## alpha-Hg₃S₂Cl₂
DFT-r2SCAN results
remark: signs depend on the cell's orientation
SHG tensor component d14: -0.34 pm/V

## Ge2SeS (Pmc21)
DFT-r2SCAN results
remark: signs depend on the cell's orientation
SHG tensor component d33: 52.3 pm/V
SHG tensor component d31: -7.04 pm/V
SHG tensor component d32: -3.50 pm/V

## SiTe (#36)
DFT-r2SCAN results
remark: signs depend on the cell's orientation
SHG tensor component d33: -555 pm/V
SHG tensor component d32: -93.5 pm/V
SHG tensor component d31: -50.8 pm/V

## Ti₃SrBa₂O₉ (#35)
DFT-r2SCAN results
remark: signs depend on the cell's orientation
SHG tensor component d33: -11.4 pm/V
SHG tensor component d31: -9.61 pm/V
SHG tensor component d32: -9.59 pm/V